DFT results

## YMgRh4Sb2 (R-3m)
DFT-r2SCAN results
V$_{zz}$(Y): -3.18 ×10²¹ V/m²
EFG asymmetry parameter η at the Y site: 0.00
V$_{zz}$(Mg): -0.92 ×10²¹ V/m²
EFG asymmetry parameter η at the Mg site: 0.00
magnitude of e²qQ/h at the Mg site: 4.40 MHz
highest nuclear quadrupole resonance frequency of magnesium: 1.32 MHz

## CuMnSe4 (P21/c)
DFT-r2SCAN results
V$_{zz}$(Cu): -0.44 ×10²¹ V/m²
EFG asymmetry parameter η at the Cu site: 0.73
magnitude of e²qQ/h at the Cu site: 2.35 MHz
highest nuclear quadrupole resonance frequency of copper: 1.27 MHz
V$_{zz}$(Mn): 0.84 ×10²¹ V/m²
EFG asymmetry parameter η at the Mn site: 0.90

## Y3Fe7Si2 (R-3m)
DFT-r2SCAN results
V$_{zz}$(Si): -3.44 ×10²¹ V/m²
EFG asymmetry parameter η at the Si site: 0.00

## F$_4$HKOTe (P2$_1$, #4)
DFT-r2SCAN results
V$_{zz}$(K): 1.80 ×10²¹ V/m²
EFG asymmetry parameter η at the K site: 0.52
magnitude of e²qQ/h at the K site: 2.62 MHz
highest nuclear quadrupole resonance frequency of potassium: 1.37 MHz
V$_{zz}$(H): 3.48 ×10²¹ V/m²
EFG asymmetry parameter η at the H site: 0.11

## AlGePt$_4$Sc$_2$ (Amm2, #38)
DFT-r2SCAN results
V$_{zz}$(Al): -1.37 ×10²¹ V/m²
EFG asymmetry parameter η at the Al site: 0.39
magnitude of e²qQ/h at the Al site: 4.85 MHz
highest nuclear quadrupole resonance frequency of aluminum: 1.42 MHz
V$_{zz}$(Ge): 6.63 ×10²¹ V/m²
EFG asymmetry parameter η at the Ge site: 0.36

## ScCoIn5 (P4/mmm)
DFT-r2SCAN results
V$_{zz}$(Sc): -0.21 ×10²¹ V/m²
EFG asymmetry parameter η at the Sc site: 0.00
magnitude of e²qQ/h at the Sc site: 1.10 MHz
highest nuclear quadrupole resonance frequency of scandium: 0.236 MHz
V$_{zz}$(Co): 0.62 ×10²¹ V/m²
EFG asymmetry parameter η at the Co site: 0.00

## Br6 K1 Rb2 Y1 (P2_1/c)
r2SCAN+rVV10 results
V$_{zz}$(Rb): -1.72 ×10²¹ V/m²
EFG asymmetry parameter η at the Rb site: 0.49
magnitude of e²qQ/h at the Rb site: 5.55 MHz
highest nuclear quadrupole resonance frequency of rubidium: 2.88 MHz
V$_{zz}$(K): 0.56 ×10²¹ V/m²
EFG asymmetry parameter η at the K site: 0.30

## RbSe$_6$Th$_2$ (Immm, #71)
r2SCAN+rVV10 results
V$_{zz}$(Rb): -2.13 ×10²¹ V/m²
EFG asymmetry parameter η at the Rb site: 0.61
magnitude of e²qQ/h at the Rb site: 6.87 MHz
highest nuclear quadrupole resonance frequency of rubidium: 3.64 MHz
V$_{zz}$(Th): 12.2 ×10²¹ V/m²
EFG asymmetry parameter η at the Th site: 0.20